ordered W0.5Mo0.5Ru [P4/mmm]; RPA@r2SCAN; energy of formation 0.09 eV per atom
NbGeTe4, sheet; r2SCAN meta-GGA; density of states within about 0.4 eV of the Fermi level 0.355 states/eV per atom
KUF6 [R-3]; PBEsol+SOC; largest spin moment on one atom 0.840 μB; largest orbital moment on one atom, in size 0.967 μB
ordered Hg0.25Cd0.75Se0.5Te0.5 [Amm2]; PET-MAD-S 1.6 (machine-learned potential); shear modulus (Hill average) 12.99 GPa; Young's modulus (Hill average) 35.33 GPa; Poisson's ratio (Hill average) 0.360; longitudinal speed of sound in a polycrystal 3.109 km/s; transverse speed of sound in a polycrystal 1.455 km/s; elastic Debye temperature 153.3 K
CsBaNpO4 [I4mm]; r2SCAN+U; energy of formation -2.96 eV per atom
Ag (111) [Fm-3m] deposited on Mg2GeO4 (111) [Fd-3m]; r2SCAN+rVV10 (remark: this method failed a lab check: work of separation); work of separation 1.47 J/m²
HfPd2Pt [I4/mmm]; r2SCAN meta-GGA; unscreened plasma energy of free electrons 4.42 eV; least unscreened plasma energy over polarisations 3.96 eV; lowest plasmon 10.25 eV; sunlight absorbed by an opaque piece 50 %; daylight through a 10 nm film 22 %; width of hyperbolic range 0.00 eV
ZnTlAlSe3Te [P1], ε_biax = -1.5% in the (001) plane; B3LYP; calculated smallest direct gap 1.526 eV; energy relative to the unstrained cell 2.360 meV/atom; mean in-plane stress, positive in tension -0.864 GPa
tetragonal rutile tin dioxide, In-N pair (In_Sn–N_O); r2SCAN meta-GGA (remark: N_O(+4) may not be converged; the host may rearrange around N_O(+4)); binding energy (positive if they attract) (In_Sn(-1) + N_O(+4) → In_Sn–N_O(+3)) 2.69 eV
AgScSe2(10-11) surface [P-3m1], terminated by half a layer of Ag, with Se beneath, from the bulk band edges; r2SCAN meta-GGA; surface ionization energy 5.48 eV
wolframite-type iron vanadate, neutral O self-interstitial (O_i), 24-atom supercell; r2SCAN meta-GGA (remark: not the ground state); net spin moment of the cell 20 μB; largest spin moment on one atom 3.909 μB
BN (0001) [P63/mmc] deposited on BeS (111)B [F-43m]; r2SCAN+rVV10; work of separation 0.451 J/m²; shortest distance across 1.93 Å; interface dipole -1.90 eV